Formula; Symmetry; Functional; Result
Cs2AgRhCl6; Fm-3m; PET-MAD-S 1.6 (machine-learned potential); unit cell volume (Z = 4) 1061 Å³
MoReSi; P-62m; PET-OMAD-S (machine-learned potential); "unit cell volume 125.5 Å³; number of formula units Z 3"